Computed values

[WC] Cs2AgSbI6 in P4/mmm: conventional cell volume (10 atoms) = 428.3 Å³
[r²SCAN] orthorhombic Hf2GeO6 in Immm: unit cell volume (Z = 2) = 182.3 Å³
[r2SCAN+rVV10] Cs2HgI4 in P21/m: cell volume V (14 atoms) = 660.5 Å³, volume per atom = 47.18 Å³
[r²SCAN] cubic Cu3VSe4 (copper vanadium selenide) in P-43m: volume of the conventional unit cell (Z = 1) = 173.9 Å³, volume per atom = 21.74 Å³
[r²SCAN] orthorhombic LiNbB3H in Cmcm: conventional cell volume (24 atoms) = 209.8 Å³, volume per atom = 8.740 Å³
[optB88-vdW] LaHfAs in P4/nmm: conventional cell volume = 148.6 Å³, number of formula units Z = 2
[HSE] hexagonal CsAlSi in P-6m2: volume of the conventional unit cell = 97.55 Å³, number of atoms in the cell = 3
[GGA-PBE] XA-type Mn2CoGa: unit cell volume (Z = 4) = 191.7 Å³, volume per atom = 11.98 Å³
[GGA-PBE] hexagonal YFe3Ni2 in P6/mmm: unit cell volume = 85.74 Å³, number of atoms in the cell = 6, volume per atom = 14.29 Å³
[MACE-MPA-0 (machine-learned potential)] monoclinic Li4Ba2Ca2SbAs3 in Cm: volume of the unit cell = 593.7 Å³, number of formula units Z = 2, volume per atom = 24.74 Å³
[GGA-PBEsol] MgScPdCu in F-43m: volume of the unit cell = 259.0 Å³, number of atoms in the cell = 16
[PET-OMat-S (machine-learned potential)] hexagonal NiSi (nickel monosilicide) in P6_3/mmc: conventional cell volume = 51.25 Å³, number of atoms in the cell = 4, volume per atom = 12.81 Å³
[DFT-LDA] BaPbTi2O6 in Fm-3m: volume of the unit cell = 481.3 Å³, number of atoms in the cell = 40, volume per atom = 12.03 Å³
[HSE] rhombohedral Mo2Ti3Mn in R-3m: volume of the unit cell (hexagonal axes) = 271.9 Å³, number of formula units Z = 3
[GGA-PBEsol] Hf2SC MAX phase: unit-cell volume (Z = 2) = 116.4 Å³
[r²SCAN] tetragonal HfZrPdH2 in I4mm: conventional cell volume = 126.7 Å³, number of formula units Z = 2